According to r2SCAN, Zr2IrAl3 in R-3m has an asymmetry parameter η of the Zr EFG tensor of 0.00, a Zr NQCC (absolute value) of 2.12 MHz, a main component V_zz of the EFG tensor at Al of -1.64 ×10²¹ V/m² and an asymmetry parameter η of the Al EFG tensor of 0.20.
At the r2SCAN level, CrPd12Pt3 in P4/mmm shows an asymmetry parameter η of the Cr EFG tensor of 0.00.
According to r2SCAN, La3Mg2Pd3 in P63/mcm has an asymmetry parameter η of the Pd EFG tensor of 0.12, a Pd NQCC (absolute value) of 196 MHz and a highest zero-field quadrupole resonance frequency of the Pd nuclei of 58.7 MHz.
At the r2SCAN+rVV10 level, AgPd2Te4 in Fd-3m shows an asymmetry parameter η of the Te EFG tensor of 0.00.
According to r2SCAN+rVV10, NaLiHfBr6 in P-31c has an asymmetry parameter η of the Hf EFG tensor of 0.00, a Hf NQCC (absolute value) of 34.0 MHz, a highest zero-field quadrupole resonance frequency of the Hf nuclei of 7.28 MHz, a main component V_zz of the EFG tensor at Br of 15.1 ×10²¹ V/m², an asymmetry parameter η of the Br EFG tensor of 0.50 and a Br NQCC (absolute value) of 113 MHz.
According to r2SCAN, Ra2CmSbO6 in Fm-3m has an asymmetry parameter η of the O EFG tensor of 0.00, an O NQCC (absolute value) of 4.41 MHz and a highest zero-field quadrupole resonance frequency of the O nuclei of 1.32 MHz.
According to r2SCAN, Ba4Sr4Mg in I4/m has an asymmetry parameter η of the Ba EFG tensor of 0.38 and an asymmetry parameter η of the Sr EFG tensor of 0.33.
At the r2SCAN level, TaPt5Zn4 in P4/mmm shows an asymmetry parameter η of the Ta EFG tensor of 0.00.
At the r2SCAN level, Ba8PtAu2Zn in P2/m shows an asymmetry parameter η of the Zn EFG tensor of 0.98, a Zn NQCC (absolute value) of 5.27 MHz and a highest zero-field quadrupole resonance frequency of the Zn nuclei of 1.40 MHz.
According to r2SCAN+rVV10, BaRuB in P4/nmm has an asymmetry parameter η of the Ba EFG tensor of 0.00 and an asymmetry parameter η of the Ru EFG tensor of 0.00.